We ran r²SCAN+rVV10 on Y₂RbSbSe₅ [#6] and found that its ΔH_f is -1.57 eV/atom. When MnSnO2(OH)2 [Fdd2] is calculated with r²SCAN+rVV10, the ΔH_f is -1.65 eV/atom.